compound; symmetry; method; result
Ir2Co3; I4/mmm; PET-OMat-S (machine-learned potential); "unit-cell volume 124.6 Å³; number of atoms in the cell 10; volume per atom 12.46 Å³"
AgCu; Pmma; EAM (force field); "unit-cell volume 59.62 Å³; number of atoms in the cell 4"
CuYSe2; P3m1; GGA-PBEsol; "unit-cell volume 101.5 Å³; number of formula units Z 1"
Hg4Zn5CdS6Te4; Cm; r²SCAN; "unit-cell volume 1046 Å³; number of atoms in the cell 40; volume per atom 26.14 Å³"
zinc selenide; Cmc2_1; GGA-PBE; "unit-cell volume 188.5 Å³; number of formula units Z 4"
Ti5Os; C2/m; r²SCAN; "unit-cell volume 194.4 Å³; number of formula units Z 2; volume per atom 16.20 Å³"
velikite (Cu2HgSnS4); -; vdW-DF; unit-cell volume (16 atoms) 383.2 Å³
trigonal antimony triiodide; -; r²SCAN0; "unit-cell volume (hexagonal axes, 24 atoms) 1129 Å³; volume per atom 47.05 Å³"